calcium tin nitride CaSnN2 in Pna2_1, no. 33, 119Sn Mössbauer spectroscopy by r2SCAN meta-GGA -> δ<sub>IS</sub> (Sn, rel. to CaSnO<sub>3</sub> or SnO<sub>2</sub>) 0.89 mm/s, ΔE<sub>Q</sub>(Sn) 0.19 mm/s, tin electric field gradient (V<sub>zz</sub>) -2.13 ×10²¹ V/m², tin electric field gradient (EFG) asymmetry parameter 0.80
Sc6In5Sn in Immm, 119Sn Mössbauer spectrum by r2SCAN meta-GGA -> δ<sub>IS</sub> (Sn, rel. to CaSnO<sub>3</sub> or SnO<sub>2</sub>) 1.82 mm/s, ΔE<sub>Q</sub>(Sn) 1.32 mm/s, tin electric field gradient (V<sub>zz</sub>) -15.9 ×10²¹ V/m², tin electric field gradient (EFG) asymmetry parameter 0.04
SrMg<sub>4</sub>Sn<sub>2</sub> in P4<sub>2</sub>/mnm, no. 136, Sn-119 Moessbauer spectrometry by r2SCAN meta-GGA -> δ<sub>IS</sub> (Sn, rel. to CaSnO<sub>3</sub> or SnO<sub>2</sub>) 1.91 mm/s, ΔE<sub>Q</sub>(Sn) -0.76 mm/s, tin electric field gradient (V<sub>zz</sub>) 9.17 ×10²¹ V/m², tin electric field gradient (EFG) asymmetry parameter 0.05
PtCrSnO<sub>6</sub> in P4<sub>2</sub>nm, no. 102, Sn-119 Moessbauer spectrometry by r2SCAN meta-GGA -> δ<sub>IS</sub> (Sn, rel. to CaSnO<sub>3</sub> or SnO<sub>2</sub>) 0.17 mm/s, ΔE<sub>Q</sub>(Sn) -0.58 mm/s, tin electric field gradient (V<sub>zz</sub>) 6.72 ×10²¹ V/m², tin electric field gradient (EFG) asymmetry parameter 0.46
Sc<sub>5</sub>Sn<sub>2</sub>Bi in I4/mcm, no. 140, Sn-119 Moessbauer spectrometry by r2SCAN meta-GGA -> δ<sub>IS</sub> (Sn, rel. to CaSnO<sub>3</sub> or SnO<sub>2</sub>) 1.81 mm/s, ΔE<sub>Q</sub>(Sn) -0.85 mm/s, tin electric field gradient (V<sub>zz</sub>) 9.75 ×10²¹ V/m², tin electric field gradient (EFG) asymmetry parameter 0.58
BaSr<sub>2</sub>SnO<sub>5</sub> in Immm, no. 71, Sn-119 Moessbauer spectrometry by r2SCAN meta-GGA -> δ<sub>IS</sub> (Sn, rel. to CaSnO<sub>3</sub> or SnO<sub>2</sub>) 0.17 mm/s, ΔE<sub>Q</sub>(Sn) 0.25 mm/s, tin electric field gradient (V<sub>zz</sub>) -2.99 ×10²¹ V/m², tin electric field gradient (EFG) asymmetry parameter 0.26
Sc8Ga2Sn in C2/m, 119Sn Mössbauer spectrum by r2SCAN meta-GGA -> δ<sub>IS</sub> (Sn, rel. to CaSnO<sub>3</sub> or SnO<sub>2</sub>) 1.61 mm/s, ΔE<sub>Q</sub>(Sn) 0.27 mm/s, tin electric field gradient (V<sub>zz</sub>) -3.20 ×10²¹ V/m², tin electric field gradient (EFG) asymmetry parameter 0.40
Cs<sub>2</sub>U<sub>2</sub>SnTe<sub>6</sub> in C2/m, no. 12, Sn-119 Moessbauer spectrometry by r²SCAN+rVV10 -> δ<sub>IS</sub> (Sn, rel. to CaSnO<sub>3</sub> or SnO<sub>2</sub>) 3.69 mm/s, ΔE<sub>Q</sub>(Sn) 0.25 mm/s, tin electric field gradient (V<sub>zz</sub>) -3.07 ×10²¹ V/m², tin electric field gradient (EFG) asymmetry parameter 0.10
Ca<sub>2</sub>Au<sub>6</sub>Sn<sub>3</sub> in P-62m, no. 189, Sn-119 Moessbauer spectrometry by r2SCAN meta-GGA -> δ<sub>IS</sub> (Sn, rel. to CaSnO<sub>3</sub> or SnO<sub>2</sub>) 1.78 mm/s, ΔE<sub>Q</sub>(Sn) 0.08 mm/s
Ag<sub>4</sub>Au<sub>5</sub>Sn in P4/mmm, no. 123, Sn-119 Moessbauer spectrometry by r2SCAN meta-GGA -> δ<sub>IS</sub> (Sn, rel. to CaSnO<sub>3</sub> or SnO<sub>2</sub>) 2.57 mm/s, ΔE<sub>Q</sub>(Sn) 0.53 mm/s, tin electric field gradient (V<sub>zz</sub>) -6.41 ×10²¹ V/m², tin electric field gradient (EFG) asymmetry parameter 0.00
RhPdPtSn in F-43m, no. 216, Sn-119 Moessbauer spectrometry by r2SCAN meta-GGA -> δ<sub>IS</sub> (Sn, rel. to CaSnO<sub>3</sub> or SnO<sub>2</sub>) 1.33 mm/s, ΔE<sub>Q</sub>(Sn) 0.00 mm/s
Mg<sub>8</sub>RuSn<sub>2</sub> in Immm, no. 71, Sn-119 Moessbauer spectrometry by r2SCAN meta-GGA -> δ<sub>IS</sub> (Sn, rel. to CaSnO<sub>3</sub> or SnO<sub>2</sub>) 1.99 mm/s, ΔE<sub>Q</sub>(Sn) 0.61 mm/s, tin electric field gradient (V<sub>zz</sub>) -7.27 ×10²¹ V/m², tin electric field gradient (EFG) asymmetry parameter 0.20
Y<sub>2</sub>ScRhGa<sub>3</sub>Sn<sub>2</sub> in Amm2, no. 38, Sn-119 Moessbauer spectrometry by r2SCAN meta-GGA -> δ<sub>IS</sub> (Sn, rel. to CaSnO<sub>3</sub> or SnO<sub>2</sub>) 1.82 mm/s, ΔE<sub>Q</sub>(Sn) 1.38 mm/s, tin electric field gradient (V<sub>zz</sub>) -16.6 ×10²¹ V/m², tin electric field gradient (EFG) asymmetry parameter 0.07
Cs<sub>2</sub>CaSnF<sub>6</sub> in Fm-3m, no. 225, Sn-119 Moessbauer spectrometry by r2SCAN meta-GGA -> δ<sub>IS</sub> (Sn, rel. to CaSnO<sub>3</sub> or SnO<sub>2</sub>) 4.53 mm/s, ΔE<sub>Q</sub>(Sn) 0.00 mm/s
SnTa<sub>3</sub>Te<sub>6</sub> in P6<sub>3</sub>/mcm, no. 193, Sn-119 Moessbauer spectrometry by r²SCAN+rVV10 -> δ<sub>IS</sub> (Sn, rel. to CaSnO<sub>3</sub> or SnO<sub>2</sub>) 3.59 mm/s, ΔE<sub>Q</sub>(Sn) -0.30 mm/s, tin electric field gradient (V<sub>zz</sub>) 3.64 ×10²¹ V/m², tin electric field gradient (EFG) asymmetry parameter 0.00
La3Zn4Sn2 in C2/m, 119Sn Mössbauer spectrum by r2SCAN meta-GGA -> δ<sub>IS</sub> (Sn, rel. to CaSnO<sub>3</sub> or SnO<sub>2</sub>) 1.77 mm/s, ΔE<sub>Q</sub>(Sn) 0.71 mm/s, tin electric field gradient (V<sub>zz</sub>) -8.44 ×10²¹ V/m², tin electric field gradient (EFG) asymmetry parameter 0.23